According to r2SCAN, Hf6MoIn5 (Cmmm) has a L* value of 77, an a* (CIELAB colour) of 0.00, a yellowness (b*) of 0.00 and a CIELAB chroma C* of 0.00.
According to r2SCAN, hexagonal ErNiIn (P-62m) has a L* value of 78, an a* (CIELAB colour) of -5, a yellowness (b*) of 3 and a CIELAB chroma C* of 6.
At the r2SCAN+rVV10 level, Y8Te4Se3S (R-3m) shows a L* value of 70, an a* (CIELAB colour) of 3, a yellowness (b*) of 24 and a CIELAB chroma C* of 25.
At the r2SCAN level, hexagonal Sr2Au6Si3 (P-62m) shows a L* value of 78, an a* (CIELAB colour) of 1, a yellowness (b*) of 8 and a CIELAB chroma C* of 8.
At the r2SCAN level, MgPd2CuH (P4/mmm) shows a L* value of 83, an a* (CIELAB colour) of -3, a yellowness (b*) of 2 and a CIELAB chroma C* of 4.
According to r2SCAN, Zr2Ni6Si (C2/m) has a L* value of 79, an a* (CIELAB colour) of 4, a yellowness (b*) of 3 and a CIELAB chroma C* of 5.
At the r2SCAN+rVV10 level, Y8SiTe4Se3 (R-3m) shows a L* value of 60, an a* (CIELAB colour) of 2, a yellowness (b*) of 4 and a CIELAB chroma C* of 4.
According to r2SCAN, Ag3ScSb3Se8 (R-3m) has a L* value of 76, an a* (CIELAB colour) of 0.00, a yellowness (b*) of -5 and a CIELAB chroma C* of 5.
At the r2SCAN level, tetragonal SrLaGe4 (I-4m2) shows a L* value of 75, an a* (CIELAB colour) of 2, a yellowness (b*) of 3 and a CIELAB chroma C* of 3.
At the r2SCAN level, cubic PdInSb (F-43m) shows a L* value of 81, an a* (CIELAB colour) of -3, a yellowness (b*) of -3 and a CIELAB chroma C* of 4.
According to r2SCAN, tetragonal BaAgAu2In (I-4m2) has a L* value of 84, an a* (CIELAB colour) of 1, a yellowness (b*) of 9 and a CIELAB chroma C* of 9.
At the r2SCAN level, tetragonal CaMg4Ge3 (P4/mmm) shows a L* value of 76, an a* (CIELAB colour) of 0.00, a yellowness (b*) of -3 and a CIELAB chroma C* of 3.